Computed values

crystal  symmetry  case  theory  result
Cu15ZnAl4  P4/mmm  -  DFT (r2SCAN)  unscreened plasma energy of free electrons 8.36 eV; least unscreened plasma energy over polarisations 8.10 eV; lowest plasmon 13.78 eV; plasmonic quality −ε1/ε2 at 633 nm 4.9; sunlight absorbed by an opaque piece 20 %; daylight through a 10 nm film 56 %
Zr3NiPt2Zn2Al  Amm2  -  DFT (r2SCAN)  bulk modulus 156 GPa
Ca2TiPt7P3  I-4m2  -  DFT (r2SCAN)  bulk modulus 166 GPa
ScRhPt2  P4/mmm  Ta substitutional on Sc (Ta_Sc), 1 in 8  hybrid DFT (HSE06)  substitution energy 0.33 eV